Computed values

| formula | symmetry | system | method | result |
|---|---|---|---|---|
| WTi2SiC4 | Pm, no. 6 | P-on-C substitution (P_C) (next to 1 Si, 2 Ti and 1 W), 1 of 16 replaced | r2SCAN+D3(BJ)-ATM | density of states within about 0.4 eV of the Fermi level 0.326 states/eV per atom |
| C4H11NO4 | P2_1, no. 4 | - | r2SCAN+rVV10 | energy above hull 89 meV/atom; cohesive energy 4.26 eV/atom; density 1.54 g/cm³ |